Calculated properties

[r²SCAN+rVV10] tetragonal Au1 Bi4 Pd3 Sr2 (P-4m2): unit-cell volume (10 atoms) = 256.8 Å³, volume per atom = 25.68 Å³
[PBE] tetragonal Au2 Lu2 Sn1 (P4_2/mnm): volume of the conventional unit cell = 452.6 Å³, number of formula units Z = 4